Simulation summary

* RbInTe [Cmcm, #63]: r2SCAN+rVV10 450 nm reflectance 29 %, 550 nm reflectance 22 %, 633 nm reflectance 19 %, 650 nm reflectance 21 %
* NiCuGa2 [Pnma, #62]: r2SCAN meta-GGA 450 nm reflectance 52 %, 550 nm reflectance 59 %, 633 nm reflectance 56 %, 650 nm reflectance 55 %
* SrCa2YSe4 [P2/m, #10]: r2SCAN+rVV10 450 nm reflectance 14 %, 550 nm reflectance 9 %, 633 nm reflectance 7 %, 650 nm reflectance 7 %
* CaAg2Ge [Cmc21, #36]: r2SCAN meta-GGA 450 nm reflectance 58 %, 550 nm reflectance 55 %, 633 nm reflectance 57 %, 650 nm reflectance 56 %
* Mg16InAl12 [I-43m, #217]: r2SCAN meta-GGA 450 nm reflectance 87 %, 550 nm reflectance 87 %, 633 nm reflectance 86 %, 650 nm reflectance 85 %
* VMn5Al4 [P4/mmm, #123]: r2SCAN meta-GGA 450 nm reflectance 49 %, 550 nm reflectance 49 %, 633 nm reflectance 49 %, 650 nm reflectance 49 %
* Pd2Au3In2 [C2/m, #12]: r2SCAN meta-GGA 450 nm reflectance 50 %, 550 nm reflectance 54 %, 633 nm reflectance 65 %, 650 nm reflectance 68 %
* Fe3Co4Al [P4/mmm, #123]: r2SCAN meta-GGA 450 nm reflectance 54 %, 550 nm reflectance 56 %, 633 nm reflectance 58 %, 650 nm reflectance 57 %
* Zr6ZnIn [P4/mmm, #123]: r2SCAN meta-GGA 450 nm reflectance 51 %, 550 nm reflectance 57 %, 633 nm reflectance 60 %, 650 nm reflectance 60 %
* Ta3Rh5 [Cmmm]: r2SCAN meta-GGA 450 nm reflectance 55 %, 550 nm reflectance 54 %, 633 nm reflectance 55 %, 650 nm reflectance 55 %
* Ca4Au [Pm-3m, #221]: r2SCAN meta-GGA 450 nm reflectance 55 %, 550 nm reflectance 70 %, 633 nm reflectance 70 %, 650 nm reflectance 70 %
* Y3V2N6 [I4/mmm, #139]: r2SCAN meta-GGA 450 nm reflectance 40 %, 550 nm reflectance 38 %, 633 nm reflectance 36 %, 650 nm reflectance 36 %
* Zr5Ru [C2/m]: r2SCAN meta-GGA 450 nm reflectance 55 %, 550 nm reflectance 55 %, 633 nm reflectance 56 %, 650 nm reflectance 56 %
* HfZr2N3 [Immm]: r2SCAN meta-GGA 450 nm reflectance 81 %, 550 nm reflectance 92 %, 633 nm reflectance 94 %, 650 nm reflectance 94 %
* La3Mg3Pt2In [P-62m]: r2SCAN meta-GGA 450 nm reflectance 51 %, 550 nm reflectance 54 %, 633 nm reflectance 61 %, 650 nm reflectance 62 %
* CoAuSe2 [P21/m, #11]: r2SCAN meta-GGA 450 nm reflectance 38 %, 550 nm reflectance 46 %, 633 nm reflectance 46 %, 650 nm reflectance 45 %
* LaNiZn [P-62m, #189]: r2SCAN meta-GGA 450 nm reflectance 57 %, 550 nm reflectance 58 %, 633 nm reflectance 60 %, 650 nm reflectance 59 %
* BaMg2In2 [P4/mmm, #123]: r2SCAN meta-GGA 450 nm reflectance 49 %, 550 nm reflectance 61 %, 633 nm reflectance 70 %, 650 nm reflectance 70 %
* Fe [Fd-3m, #227]: r2SCAN meta-GGA 450 nm reflectance 47 %, 550 nm reflectance 59 %, 633 nm reflectance 64 %, 650 nm reflectance 64 %
* TiVCP [P63mc, #186]: r2SCAN meta-GGA 450 nm reflectance 45 %, 550 nm reflectance 51 %, 633 nm reflectance 53 %, 650 nm reflectance 53 %
* Y2CBi [R-3m, #166]: r2SCAN meta-GGA 450 nm reflectance 49 %, 550 nm reflectance 52 %, 633 nm reflectance 51 %, 650 nm reflectance 51 %
* CaY5Pd6 [Immm]: r2SCAN meta-GGA 450 nm reflectance 35 %, 550 nm reflectance 51 %, 633 nm reflectance 64 %, 650 nm reflectance 64 %
* BaPt2InSn [P21/m, #11]: r2SCAN meta-GGA 450 nm reflectance 43 %, 550 nm reflectance 64 %, 633 nm reflectance 61 %, 650 nm reflectance 62 %
* MgHf2Au2 [P4/mbm]: r2SCAN meta-GGA 450 nm reflectance 53 %, 550 nm reflectance 53 %, 633 nm reflectance 59 %, 650 nm reflectance 59 %
* Li4RhPdCd2 [P-4m2, #115]: r2SCAN meta-GGA 450 nm reflectance 60 %, 550 nm reflectance 62 %, 633 nm reflectance 67 %, 650 nm reflectance 68 %
* TiFe2Pt [P4/mmm, #123]: r2SCAN meta-GGA 450 nm reflectance 58 %, 550 nm reflectance 65 %, 633 nm reflectance 62 %, 650 nm reflectance 62 %
* YScAu4Zn2 [R-3m]: r2SCAN meta-GGA 450 nm reflectance 51 %, 550 nm reflectance 57 %, 633 nm reflectance 67 %, 650 nm reflectance 69 %
* YScZn2 [P4/mmm]: r2SCAN meta-GGA 450 nm reflectance 51 %, 550 nm reflectance 49 %, 633 nm reflectance 50 %, 650 nm reflectance 50 %
* CaCu2ZnGa [Imm2]: r2SCAN meta-GGA 450 nm reflectance 65 %, 550 nm reflectance 76 %, 633 nm reflectance 75 %, 650 nm reflectance 74 %
* KYbS2 [R-3m, #166]: r2SCAN meta-GGA 450 nm reflectance 17 %, 550 nm reflectance 12 %, 633 nm reflectance 11 %, 650 nm reflectance 11 %
* Ca4IrCu [C2/c, #15]: r2SCAN meta-GGA 450 nm reflectance 43 %, 550 nm reflectance 55 %, 633 nm reflectance 58 %, 650 nm reflectance 59 %
* Hf3Zr3RhBi2 [P-62m, #189]: r2SCAN meta-GGA 450 nm reflectance 46 %, 550 nm reflectance 54 %, 633 nm reflectance 54 %, 650 nm reflectance 55 %